- PrSbTe [P4/nmm]: hybrid DFT (HSE06) (remark: 4f levels left out) calculated band gap 0.0 eV
- Sr₃Sc₂O₆ [R3̄c, #167]: hybrid DFT (HSE06) calculated band gap 5.2 eV
- Hf₂Sn₃S₄Se₆ [P3m1, #156], biaxially strained by +1.5% in the (0001) plane, cell otherwise fixed: B3LYP calculated band gap 1.7 eV
- YBi₂Cu₂O₄Te₂ [I4/mmm, #139]: r2SCAN+rVV10 calculated band gap 0.0 eV
- Ba3NiSb2O9 [P63mc]: hybrid DFT (HSE06) calculated band gap 2.4 eV
- ordered In₀.₅Al₀.₅Bi [P4̄m2, #115]: HISS+SOC (remark: doubtful: so small a gap may close between the k-points) calculated band gap 0.1 eV
- SnCGeSi₅ [Pmm2, #25], shear strain of +6.75% between the [001] and [010] directions: hybrid DFT (HSE06) calculated band gap 0.0 eV
- TiSnO₄ [Cmmm, #65], constrained to the HfSnO₄ lattice: MVS calculated band gap 1.9 eV
- C4H5CdN2O4P [P21/c]: hybrid DFT (HSE06) calculated band gap 4.0 eV
- Li₃MnF₅ [P1̄, #2]: hybrid DFT (HSE06) calculated band gap 5.8 eV
- Pb₄TiRuO₈ [Cmmm, #65]: DFT (PBEsol) calculated band gap 0.0 eV
- Mn2ZnSn [Cmcm]: hybrid DFT (HSE06) calculated band gap 0.0 eV